{"compound": "Ca2Ni16Ga", "space_group": "No. 160", "method": "DFT (r2SCAN)", "volume of the unit cell (hexagonal axes, 57 atoms) [Å³]": 710.8, "volume per atom [Å³]": 12.47}